Computed values

With r²SCAN, we obtain for Mg6Pt5Zn (P2/m) a G-modulus of 50 GPa and an elastic modulus of 132 GPa.